VFe5 [P4/mmm] by r2SCAN → spectral width of the indefinite-permittivity range 0.00 eV, mean imaginary dielectric constant ε₂ due to interband transitions at wavelengths of 800 to 2500 nm 42
BaPd2Bi2 [P4/nmm] by r2SCAN+rVV10 → spectral width of the indefinite-permittivity range 0.00 eV, mean imaginary dielectric constant ε₂ due to interband transitions at wavelengths of 800 to 2500 nm 31
Ba2InSb2 [Cmc21] by r2SCAN+rVV10 → spectral width of the indefinite-permittivity range 0.24 eV, mean imaginary dielectric constant ε₂ due to interband transitions at wavelengths of 800 to 2500 nm 6.0
Sc2SnN [R-3m] by r2SCAN → spectral width of the indefinite-permittivity range 0.00 eV, mean imaginary dielectric constant ε₂ due to interband transitions at wavelengths of 800 to 2500 nm 29
Ru2Rh [C2/m] by r2SCAN → spectral width of the indefinite-permittivity range 0.00 eV, mean imaginary dielectric constant ε₂ due to interband transitions at wavelengths of 800 to 2500 nm 74
Sc2Pd8Au [C2/m] by r2SCAN → spectral width of the indefinite-permittivity range 0.00 eV, mean imaginary dielectric constant ε₂ due to interband transitions at wavelengths of 800 to 2500 nm 36
Y3Pd7Ga4 [C2/m] by r2SCAN → spectral width of the indefinite-permittivity range 0.00 eV, mean imaginary dielectric constant ε₂ due to interband transitions at wavelengths of 800 to 2500 nm 44
Ag2Zn5Ga5 [C2/m] by r2SCAN → spectral width of the indefinite-permittivity range 0.00 eV, mean imaginary dielectric constant ε₂ due to interband transitions at wavelengths of 800 to 2500 nm 79